{"formula": "Al3PtCa3Ge2", "sg": "P-62m", "xc": "DFT (r2SCAN)", "unscreened plasma frequency [eV]": 3.31, "v_F,rms [×10⁵ m/s]": 5.25, "ρ_0 × λ [×10⁻¹⁶ Ω m²]": 26.2, "lowest plasma frequency ω_p [eV]": 2.89, "ħω_p (max) [eV]": 3.49, "product of bulk resistivity and mean free path (ρ_0λ) along the optimal axis [×10⁻¹⁶ Ω m²]": 24.2}
{"formula": "Ru8Y3B6", "sg": "Fmmm", "xc": "DFT (r2SCAN)", "unscreened plasma frequency [eV]": 2.97, "v_F,rms [×10⁵ m/s]": 2.67, "ρ_0 × λ [×10⁻¹⁶ Ω m²]": 16.2, "lowest plasma frequency ω_p [eV]": 2.82, "ħω_p (max) [eV]": 3.09, "product of bulk resistivity and mean free path (ρ_0λ) along the optimal axis [×10⁻¹⁶ Ω m²]": 14.5}
{"formula": "IrBaB", "sg": "Cmce", "xc": "DFT (r2SCAN)", "unscreened plasma frequency [eV]": 2.47, "v_F,rms [×10⁵ m/s]": 3.87, "ρ_0 × λ [×10⁻¹⁶ Ω m²]": 33.5, "lowest plasma frequency ω_p [eV]": 1.67, "ħω_p (max) [eV]": 2.84, "product of bulk resistivity and mean free path (ρ_0λ) along the optimal axis [×10⁻¹⁶ Ω m²]": 28.3}
{"formula": "SnCuMg2", "sg": "P21/m", "xc": "DFT (r2SCAN)", "unscreened plasma frequency [eV]": 5.31, "v_F,rms [×10⁵ m/s]": 8.73, "ρ_0 × λ [×10⁻¹⁶ Ω m²]": 16.3, "lowest plasma frequency ω_p [eV]": 3.60, "ħω_p (max) [eV]": 6.02, "product of bulk resistivity and mean free path (ρ_0λ) along the optimal axis [×10⁻¹⁶ Ω m²]": 12.9}
{"formula": "YAg3", "sg": "Pm-3n", "xc": "DFT (r2SCAN)", "unscreened plasma frequency [eV]": 2.50, "v_F,rms [×10⁵ m/s]": 9.48, "ρ_0 × λ [×10⁻¹⁶ Ω m²]": 75.0}
{"formula": "MgRh2Ir", "sg": "Cmmm", "xc": "DFT (r2SCAN)", "unscreened plasma frequency [eV]": 6.73, "v_F,rms [×10⁵ m/s]": 5.74, "ρ_0 × λ [×10⁻¹⁶ Ω m²]": 6.81, "lowest plasma frequency ω_p [eV]": 5.85, "ħω_p (max) [eV]": 8.07, "product of bulk resistivity and mean free path (ρ_0λ) along the optimal axis [×10⁻¹⁶ Ω m²]": 5.02}
{"formula": "Y3Mg2Zn2", "sg": "C2/m", "xc": "DFT (r2SCAN)", "unscreened plasma frequency [eV]": 3.03, "v_F,rms [×10⁵ m/s]": 3.23, "ρ_0 × λ [×10⁻¹⁶ Ω m²]": 18.4, "lowest plasma frequency ω_p [eV]": 2.73, "ħω_p (max) [eV]": 3.53, "product of bulk resistivity and mean free path (ρ_0λ) along the optimal axis [×10⁻¹⁶ Ω m²]": 14.3}
{"formula": "Y6LaSe8", "sg": "Fm-3m", "xc": "r2SCAN+rVV10", "unscreened plasma frequency [eV]": 4.03, "v_F,rms [×10⁵ m/s]": 6.51, "ρ_0 × λ [×10⁻¹⁶ Ω m²]": 20.9}
{"formula": "UPbS3", "sg": "Pnma", "xc": "r2SCAN+rVV10", "unscreened plasma frequency [eV]": 0.98, "v_F,rms [×10⁵ m/s]": 1.70, "ρ_0 × λ [×10⁻¹⁶ Ω m²]": 121, "lowest plasma frequency ω_p [eV]": 0.07, "ħω_p (max) [eV]": 1.66, "product of bulk resistivity and mean free path (ρ_0λ) along the optimal axis [×10⁻¹⁶ Ω m²]": 42.6}
{"formula": "Ag3MgSc", "sg": "Cmcm", "xc": "DFT (r2SCAN)", "unscreened plasma frequency [eV]": 4.46, "v_F,rms [×10⁵ m/s]": 5.15, "ρ_0 × λ [×10⁻¹⁶ Ω m²]": 14.0, "lowest plasma frequency ω_p [eV]": 2.93, "ħω_p (max) [eV]": 5.05, "product of bulk resistivity and mean free path (ρ_0λ) along the optimal axis [×10⁻¹⁶ Ω m²]": 11.0}
{"formula": "AlCuIrMg3Y3", "sg": "P-6", "xc": "DFT (r2SCAN)", "unscreened plasma frequency [eV]": 3.23, "v_F,rms [×10⁵ m/s]": 3.22, "ρ_0 × λ [×10⁻¹⁶ Ω m²]": 18.5, "lowest plasma frequency ω_p [eV]": 2.55, "ħω_p (max) [eV]": 4.27, "product of bulk resistivity and mean free path (ρ_0λ) along the optimal axis [×10⁻¹⁶ Ω m²]": 10.9}
{"formula": "La3Ir", "sg": "Pnma", "xc": "DFT (r2SCAN)", "unscreened plasma frequency [eV]": 2.01, "v_F,rms [×10⁵ m/s]": 2.24, "ρ_0 × λ [×10⁻¹⁶ Ω m²]": 29.6, "lowest plasma frequency ω_p [eV]": 1.99, "ħω_p (max) [eV]": 2.04, "product of bulk resistivity and mean free path (ρ_0λ) along the optimal axis [×10⁻¹⁶ Ω m²]": 28.8}
{"formula": "Mn2TiGe", "sg": "Fm-3m", "xc": "DFT (r2SCAN)", "unscreened plasma frequency [eV]": 4.18, "v_F,rms [×10⁵ m/s]": 4.03, "ρ_0 × λ [×10⁻¹⁶ Ω m²]": 12.3, "degree of transport spin polarisation [%]": 35}
{"formula": "Ni5Ba2Ge4", "sg": "C2/m", "xc": "DFT (r2SCAN)", "unscreened plasma frequency [eV]": 2.95, "v_F,rms [×10⁵ m/s]": 3.28, "ρ_0 × λ [×10⁻¹⁶ Ω m²]": 20.2, "lowest plasma frequency ω_p [eV]": 1.88, "ħω_p (max) [eV]": 3.84, "product of bulk resistivity and mean free path (ρ_0λ) along the optimal axis [×10⁻¹⁶ Ω m²]": 12.8}